Simulation summary

| Formula | Symmetry | System | Functional | Remark | Result | experimental value |
|---|---|---|---|---|---|---|
| PbSb2Te4 | R-3m | - | r²SCAN+rVV10 | - | mean phonon frequency (Pb) 58 cm-1; mean phonon frequency (Sb) 86 cm-1; mean phonon frequency (Te) 89 cm-1 | - |
| YAg8Al4 | I4/mmm | - | r²SCAN | - | volume 18 Å³ per atom | - |
| Mg2Rh5SnP2 | P4/mbm | - | r²SCAN | - | field gradient Vzz (P) -3.61 ×10²¹ V/m²; field gradient's asymmetry (P) 0.38 | - |
| Sr3Zn4Ge2 | C2/m | - | r²SCAN | - | elastic constant (C46) -6.0 GPa | - |
| BaYCo2O5 | P1 | - | r²SCAN+U | - | rms displacement along one axis at 0 K (Ba) 0.037 Å; rms displacement along one axis at 0 K (Y) 0.037 Å; rms displacement along one axis at 0 K (Co) 0.039 Å; rms displacement along one axis at 0 K (O) 0.059 Å | - |
| LaAg2Zn3 | Cmcm | - | r²SCAN | - | unscreened plasma energy of free electrons 4.13 eV; least unscreened plasma energy over polarisations 3.99 eV; lowest plasmon 10.38 eV; plasmonic quality −ε1/ε2 at 633 nm 0.43; sunlight absorbed by an opaque piece 34 %; daylight through a 10 nm film 26 % | - |
| L21 MnCo2Al | - | +1.6% biaxial strain parallel to (001), zero out-of-plane strain | r²SCAN | without LO-TO splitting | highest zone-center phonon frequency 341 cm⁻¹ | - |
| PdAlSb | F-43m | on the lattice of NiAlSb | HSE | without LO-TO splitting | highest zone-center phonon frequency 282 cm⁻¹ | - |
| KGdTa2O7 | P4/mmm | - | r²SCAN | - | theoretical band gap 2.6 eV | - |
| CuBiS2 | I-42d | - | PET-OMAD-S (machine-learned potential) | - | formation energy -0.2 eV per atom | CuBiS2 (Pnma): formation enthalpy -138.2 kJ/mol (298 K, EMF) |
| FeTiF6 | P-1 | - | GGA-PBEsol | not the ground state | formation energy -2.9 eV per atom | - |
| Ca2PdGa5 | Cmcm | - | r²SCAN | - | unscreened plasma energy of free electrons 3.44 eV; least unscreened plasma energy over polarisations 2.61 eV; lowest plasmon 12.49 eV; plasmonic quality −ε1/ε2 at 633 nm 0.18; sunlight absorbed by an opaque piece 37 %; daylight through a 10 nm film 18 % | - |
| ordered In0.25Ga0.75Sb | P-43m | indium diffusion via vacancies, ion charge: 3, path: the easiest | r²SCAN+rVV10 on a learned potential's paths | - | migration barrier by its own sites alone 3.10 eV | - |
| LaFBr2 | P6_3/mmc | uniaxial [11-20] strain of +0.75% | r²SCAN+D3(BJ) | - | energy relative to the unstrained cell 0.342 meV/atom; uniaxial stress, positive in tension 0.540 GPa | - |
| Ta2WSiC4 | P3m1 | (0001) biaxial strain, ε = +1.6% | MACE-MPA-0 (machine-learned potential) | without LO-TO splitting | highest zone-center phonon frequency 579 cm⁻¹ | - |
| KTl2UCl6 | C2/m | - | r²SCAN+U | - | sizes of spin moments (with spin-orbit coupling, U) 2.60 μB; net spin moment (with spin-orbit coupling) 2.90 μB per formula unit | - |
| InGeS3 | P-31m | - | HSE | - | theoretical band gap 1.9 eV | - |
| NaHgPO4 | Cmcm | p-type transport | r²SCAN with spin–orbit coupling | - | Seebeck coefficient at 300 K (doping 1e+18 per cm³) 705 μV/K; Seebeck coefficient at 300 K (doping 1e+19 per cm³) 507 μV/K; Seebeck coefficient at 300 K (doping 1e+20 per cm³) 315 μV/K; Seebeck coefficient at 300 K (doping 1e+21 per cm³) 150 μV/K | - |
| ordered Zr0.75Ti0.25Zn2 | R3m | (0001) facet, top layer Zr, then Zn | r²SCAN | - | work function 3.5 eV | - |
| Y3AsO6 | Cmc2_1 | - | r²SCAN with spin–orbit coupling | - | r2SCAN gap with the coupling 3.24 eV | - |
| Ca4LaO(BO3)3 | Cm | p-type transport | r²SCAN with spin–orbit coupling | - | Seebeck coefficient at 600 K (doping 1e+18 per cm³) 696 μV/K; Seebeck coefficient at 600 K (doping 1e+19 per cm³) 498 μV/K; Seebeck coefficient at 600 K (doping 1e+20 per cm³) 302 μV/K; Seebeck coefficient at 600 K (doping 1e+21 per cm³) 118 μV/K | - |
| SrBiAuTe3 | P2_1/m | - | r²SCAN+rVV10 | - | formation energy -0.7 eV per atom | - |
| Mn2RhPt9 | P4/mmm | - | r²SCAN | - | shear modulus 90.2 GPa; Young's modulus 240 GPa; Poisson ratio 0.33; density 18.2 g/cm³; hydrostatic bulk modulus 237 GPa; universal anisotropy index 0.28 | - |
| Cs4Br3Cl | Cmmm | - | HSE | - | theoretical band gap 5.7 eV | - |